Calculated properties

When Mg3Se2S in Cmc21 (+1.5% biaxial strain in the (010) plane) is calculated with DFT (PBEsol), the me* is 0.21 m_0.

When ScInN2 in P-4m2 is calculated with DFT (PBEsol), the me* is 0.27 m_0.

We ran DFT (LDA) on tetragonal YGaN2 in P-4m2, tetragonal and found that its me* is 0.23 m_0.

We ran DFT (PBE) on K2NiF4-type Sr2TiO4 (ε_biax = -3% in the (001) plane, all other strains zero) (remark: doubtful) and found that its me* is 0.56 m_0.

We ran GLLB-SC on CdTe (ε_biax = +1% in the (001) plane, all other strains zero) and found that its me* is 0.08 m_0. In experiments on unstrained CdTe (zincblende, F-43m), the electron mass is 0.1 m_e (300 K).

When tetragonal BeGa2O4 in I-42d, tetragonal is calculated with DFT (r2SCAN), the me* is 0.34 m_0.

When trigonal In2O3 in P-3m1, trigonal is calculated with DFT (r2SCAN), the me* is 0.18 m_0. In experiments on In2O3 (cubic, Ia-3), the electron mass is 0.3 m_e.

When cubic CaF2 in Fm-3m, cubic (pressurized to 8 GPa) is calculated with PBE+D3(BJ), the me* is 0.56 m_0.